DFT results

Al1 B1 N2 (Cm)
functional: GGA-PBEsol
bulk modulus: 263 GPa